At the r2SCANh level, triclinic ZnTm8Pb15Sb8O48 (P1) (remark: 4f levels left out) shows a computed band gap of 4.06 eV.
According to r2SCAN+U, triclinic Mo5O14 (P-1) has a computed band gap of 0.65 eV.
At the r2SCAN0 level, Li2YSbTe4 (P2/m) shows a computed band gap of 2.05 eV.
According to DFT (r2SCAN), orthorhombic Ga4Cu5Ba2 (Fmmm) has a computed band gap of 0.00 eV.
At the DFT (r2SCAN) level, trigonal Na2GeTeO6 (P-31c) shows a computed band gap of 3.73 eV.
At the SCAN level, tetragonal AuTl5O2Se (P4/mmm) (in the unit cell of Cs5AuO2Se) shows a computed band gap of 0.22 eV.
At the hybrid DFT (HSE06) level, rhombohedral Pd3Se8 (R-3) shows a computed band gap of 0.00 eV.
At the hybrid DFT (HSE06) level, tetragonal Mg4Ag3RbSb4 (I4mm) shows a computed band gap of 0.00 eV.
At the HISS level, 2H-tungsten diselenide shows a computed band gap of 1.56 eV. When it is measured, the band gap is 1.2 eV (n-type).
At the HSE06+D3(BJ) level, rhombohedral ZrAg2Cl6 (R-3) shows a computed band gap of 4.06 eV.
At the hybrid DFT (HSE06) level, monoclinic PaTl2Rb3S6 (C2/m) shows a computed band gap of 0.00 eV.
At the DD-r2SCANH with spin-orbit coupling level, trigonal Zn4MgSe5 (P3m1) shows a computed band gap of 2.88 eV.
According to hybrid DFT (HSE06), dimorphite (tetraarsenic trisulfide) has a computed band gap of 2.79 eV.
At the hybrid DFT (HSE06) level, tetragonal Sr8As5Cl (I-4) shows a computed band gap of 1.82 eV.
According to hybrid DFT (HSE06), a film, in (100) orientation, of ZnHfMg (thickness ~8 Å, In replacing the outermost Mg atoms) has a computed band gap of 0.00 eV.
According to DD-r2SCANH with spin-orbit coupling, monoclinic SnC6P2H18Cl4 (P21/c) has a computed band gap of 6.08 eV.
At the hybrid DFT (HSE06) level, triclinic C22H32N4O4 (P-1) shows a computed band gap of 4.31 eV.
At the hybrid DFT (HSE06) level, trigonal Cr16CoBeCd6S32 (P3m1) shows a computed band gap of 1.87 eV.
According to DFT-PBEsol, the (001) surface of La3Y2Au3 (Immm) (10.9 Å film) has a computed band gap of 0.00 eV.
According to GW (G₀W₀@r2SCAN), Na2PdClBr3 (Amm2) has a computed band gap of 2.99 eV.
At the HISS level, monoclinic NpLi3NaO5 (Cm) shows a computed band gap of 4.92 eV.
According to G0W0 with spin-orbit coupling, monoclinic SnZnF4 (C2) has a computed band gap of 6.04 eV.
According to hybrid DFT (HSE06), Mn2Fe3Cr(PO4)6 (P1) has a computed band gap of 1.17 eV.
At the DFT-PBEsol level, CaMg2P2 (P-3m1) (-3.6% uniaxial strain along [0001], other dimensions held) shows a computed band gap of 1.02 eV.